Within r2SCAN with HSE06 band edges, a nitrogen-on-oxygen antisite (NO) in Ba4B2ON4 in Cmce (remark: further charges may be stable) is found to have a number of unpaired electrons per defect of charge +1 of 2, a number of unpaired electrons per defect of charge 0 of 1 and a number of unpaired electrons per defect of charge -1 of 0.00. A fluorine substitutional on oxygen (FO) in AlInZnO4 in Cmcm (8f (0, 0.24, 0.52), growth conditions giving the lowest defect formation energy) was studied in r2SCAN with HSE06 band edges, where its defect formation energy with EF halfway between the VBM and CBM equals -0.59 eV. Within r²SCAN, full-Heusler SnHfPd2 is found to have a NN Pd–Hf separation of 2.84 Å and a NN Pd–Sn separation of 2.84 Å. Ag2SiS3 in C2/c was studied in HSE, where its high-frequency dielectric constant ε∞ equals 5.94, its refractive index equals 2.44, its birefringence Δn equals 0.309, its R (below Eg) equals 0.175 and its αel equals 19.0 Å³ per formula unit. Within r2SCAN+rVV10, Bi2MgMnSe4Br2 in C2/m is found to have an electron band mass of 0.40 m0. zinc-blende GaP in F-43m was studied in r²SCAN (remark: signs depend on the cell's orientation), where its piezoelectric coefficient d14 equals -2.0 pC/N. Ba2LaCu3O7 in P4mm was studied in r²SCAN, where its electronic DOS at the Fermi energy equals 0.095 per eV per atom. Within HSE, ZnMnF4 in Cc is found to have a calculated energy band gap of 4.6 eV. La3AsO6 in Cmc21 was studied in r²SCAN, where its mean net atomic charge of La from Bader analysis equals 2.14 e, its mean net atomic charge of As from Bader analysis equals 1.68 e and its mean net atomic charge of O from Bader analysis equals -1.35 e. CdBaAs2O7 in P-1 was studied in r²SCAN (remark: without LO-TO splitting), where its top zone-centre optical mode equals 881 cm⁻¹. Within r2SCAN+rVV10, U2InTl3Se6 in C2/m is found to have a mean net atomic charge of Tl from Bader analysis of 0.54 e, a mean net atomic charge of In from Bader analysis of 1.07 e, a mean net atomic charge of U from Bader analysis of 1.84 e and a mean net atomic charge of Se from Bader analysis of -1.07 e. L21 FeCo2Si (+2.25% (001) biaxial strain) was studied in GGA-PBEsol, where its V/N equals 11 A^3/atom.